Ti2AlN on top of 4H-SiC(0001) by r2SCAN with HSE06 band edges (remark: this method failed its lab check) -> Schottky barrier Φn 0.62 eV, Schottky barrier Φp 2.51 eV
Re on top of InAs(100) by r2SCAN with HSE06 band edges (remark: this method failed a lab check: a barrier's change between two contacts on one III–V crystal; this method failed a lab check: a barrier's change between two nitrides or other such compounds on Si or Ge) -> Schottky barrier Φn -0.322 eV, Schottky barrier Φp 0.571 eV
P63/mmc Sr(0001) on I-42d SiO2(110) by r2SCAN+rVV10 with HSE06 band edges (remark: this method failed a lab check: a barrier's change between two metals on one substrate) -> Schottky barrier Φn 1.39 eV, Schottky barrier Φp 6.44 eV
RuB2(100) contact on rhombohedral Al2O3(0001) by r2SCAN+rVV10 with HSE06 band edges (remark: this method failed a lab check: a barrier's change between two metals on one substrate) -> Schottky barrier Φn 4.65 eV, Schottky barrier Φp 3.54 eV
Mo2B(101) contact on GaSb(110) by r2SCAN+rVV10 with HSE06 band edges (remark: this method failed a lab check: a barrier's change between two metals on one substrate) -> Schottky barrier Φn 0.525 eV, Schottky barrier Φp 0.0894 eV
In(001) contact on BeSe(100) by r2SCAN+rVV10 with HSE06 band edges (remark: this method failed a lab check: a barrier's change between two metals on one substrate) -> Schottky barrier Φn 1.94 eV, Schottky barrier Φp 1.40 eV
YCu5 on top of Ge(100) by r2SCAN with HSE06 band edges (remark: this method failed its lab check) -> Schottky barrier Φn 0.40 eV, Schottky barrier Φp 0.25 eV
P63/mmc Dy(10-10) on Pbca HfO2(010) by r2SCAN+rVV10 with HSE06 band edges (remark: this method failed a lab check: a barrier's change between two metals on one substrate; 4f levels left out) -> Schottky barrier Φn 1.25 eV, Schottky barrier Φp 4.76 eV
TiSi(101)/Si(001) interface with Ni substituted for Ti, 1.69×10¹⁴ per cm² by r2SCAN meta-GGA (remark: another sort of site lies lower; a lone dopant may differ; an idealized interface; this method failed its lab check) -> electron barrier height 0.54 eV, p-type Schottky barrier height 0.24 eV
Mg(10-11) contact on CaGa2As2(10-14) by r2SCAN+rVV10 with HSE06 band edges (remark: this method failed a lab check: a barrier's change between two metals on one substrate) -> Schottky barrier Φn 0.708 eV, Schottky barrier Φp -0.305 eV
Zn(0001) on KBr(001) (rock salt structure) by r2SCAN+rVV10 with HSE06 band edges -> Schottky barrier Φn 2.76 eV
Mo2C(101) contact on AlSb(110) by r2SCAN+rVV10 with HSE06 band edges (remark: this method failed a lab check: a barrier's change between two metals on one substrate) -> Schottky barrier Φn 1.00 eV, Schottky barrier Φp 0.550 eV
ScSb(100) contact on CaSe(100), lattice match 2 by r2SCAN+rVV10 with HSE06 band edges (remark: this method failed a lab check: a barrier's change between two metals on one substrate) -> Schottky barrier Φn 1.43 eV, Schottky barrier Φp 1.41 eV
CaAu5 on 4H-SiC(000-1) by r2SCAN with HSE06 band edges (remark: this method failed its lab check) -> Schottky barrier Φn 1.00 eV, Schottky barrier Φp 2.14 eV
Pd5B2(11-1) contact on LaN(100) by r2SCAN+rVV10 with HSE06 band edges (remark: this method failed a lab check: a barrier's change between two metals on one substrate) -> Schottky barrier Φn 0.03 eV, Schottky barrier Φp 0.61 eV
Tl(0001) coating on ilmenite-type MgTiO3(10−14) by r2SCAN+rVV10 with HSE06 band edges -> Schottky barrier Φn 0.85 eV
TiSb2 on top of Si(111) by r2SCAN with HSE06 band edges (remark: this method failed its lab check) -> Schottky barrier Φn 0.41 eV, Schottky barrier Φp 0.71 eV
Lu3Si5 on top of Si(111), with interfacial Se by r2SCAN with HSE06 band edges (remark: this method failed its lab check) -> Schottky barrier Φn 0.14 eV, Schottky barrier Φp 0.98 eV
Cu(001) coating on orthorhombic perovskite-type LaScO3(100) by r2SCAN+rVV10 with HSE06 band edges -> Schottky barrier Φn 2.29 eV
NiSi on top of Si(100), with interfacial Hf by r2SCAN with HSE06 band edges (remark: this method failed its lab check) -> Schottky barrier Φn 0.45 eV, Schottky barrier Φp 0.67 eV
Hf(0001) contact on Te2SO7(110) by r2SCAN+rVV10 with HSE06 band edges (remark: this method failed a lab check: a barrier's change between two metals on one substrate) -> Schottky barrier Φn 1.38 eV, Schottky barrier Φp 3.45 eV
Sc on top of Ga2AsSb(110) by r2SCAN with HSE06 band edges (remark: this method failed a lab check: a barrier's change between two contacts on one III–V crystal; this method failed a lab check: a barrier's change between two nitrides or other such compounds on Si or Ge) -> Schottky barrier Φn -0.10 eV, Schottky barrier Φp 0.51 eV
RuO2 on top of Ge(100) by r2SCAN with HSE06 band edges (remark: this method failed a lab check: a barrier's change between two nitrides or other such compounds on Si or Ge) -> Schottky barrier Φn 0.244 eV, Schottky barrier Φp 0.409 eV
Zn(0001)/single-layer phosphorene by r2SCAN+rVV10 with HSE06 band edges (remark: this method failed a lab check: a barrier's change between two contacts, against spectra) -> Schottky barrier Φn 0.324 eV, Schottky barrier Φp 1.193 eV